DFT results

| crystal | space group | functional | remark | result |
|---|---|---|---|---|
| monoclinic Mn₂Au₄Zn₃ | C2/m | DFT (r2SCAN) | other calculations of this phase find no net moment | magnetic moment per formula unit 8.62 μB |
| LiLaTi2O6 | R3 | r²SCAN+rVV10 | - | total spin moment per formula unit 0.00 μB |
| monoclinic MgAuScSiS₄ | P2₁/c | r²SCAN+rVV10 | - | net magnetic moment 0.00 μB/formula unit |
| fluorite-type AuIn₂ | - | DFT (PBE) | - | magnetic moment 0.00 μB/formula unit |
| monoclinic K₂PuTiTe₄ | P2/m | r²SCAN+rVV10 | - | total spin moment per formula unit 6.0 μB |
| WFeZn2 | P4/mmm | PW91 | another spin order may be lower | magnetic moment 2.60 μB per formula unit |
| cubic La₃Au₃Sb₄ | I4̄3d | DFT (PBE) | - | magnetic moment per formula unit 0.00 μB |
| orthorhombic Ce₃Pb₅Sn₂ | Cmmm | DFT (r2SCAN) | - | total magnetic moment 1.16 μB/formula unit |